We ran hybrid DFT (HSE06) on CoFeF4 (space group Pnc2) and found that its calculated band gap is 3.59 eV.
When Nb2Mn3Ru (space group C2/m) is calculated with DFT (r2SCAN), the number of electrons in occupied 4d states per Nb atom is 4.3, the occupied Nb 4d band center relative to the Fermi level is -2.05 eV, the number of electrons in occupied 3d states per Mn atom is 5.6, the occupied Mn 3d band center relative to the Fermi level is -2.80 eV, the number of electrons in occupied 4d states per Ru atom is 7.4 and the occupied Ru 4d band center relative to the Fermi level is -2.92 eV.
When FeTaF6 (space group Fm-3m) is calculated with DFT-PBEsol, the density of electronic states g(E) within roughly 0.2 eV on either side of the Fermi level is 0.600 states/eV per atom, the spin polarization near the Fermi level is -100 % and the largest local magnetic moment (spin contribution) is 3.285 μB.
When Sr2In2Ga (space group C2/m) is calculated with DFT (r2SCAN), the ρλ product along the least favorable axis is 81.7 ×10⁻¹⁶ Ω m².
When Y3IrIn3Ge2 (space group P-62m) is calculated with DFT (r2SCAN), the Fermi-level DOS including spin-orbit effects is 0.23 per eV per atom.
We ran r2SCAN+rVV10 on C11H21O2P (space group P-1) and found that its hull distance is 126 meV/atom, its cohesive energy is 4.33 eV/atom and its crystal density is 1.24 g/cm3.
When FeCoAs6 (space group C2/m) is calculated with hybrid DFT (HSE06), the calculated band gap is 0.00 eV.
When CaLa6Mg2 (space group C2/m) is calculated with DFT (r2SCAN), the spontaneous magnetization is 0.013 T and the spin polarization at EF is 4 %.
We ran hybrid DFT (HSE06) on NaAg3VSe4 (space group P-43m) and found that its calculated band gap is 0.00 eV.
When ScMn11B (space group P1) is calculated with DFT (r2SCAN), the N(EF) is 0.55 per eV per atom.
We ran DFT (r2SCAN) on a (10-1)-oriented surface of lanthanum zinc pentaborate (space group P21/c) (outermost layer O, subsurface O, B (out of BO2), 2 O (out of BO2), O, B, BO, Zn, B and LaO3, from the bulk band edges) and found that its surface ionisation energy is 7.63 eV.
When TaMoRuRh5 (space group Pmm2) is calculated with DFT-PBEsol, the formation energy is -0.38 eV/atom.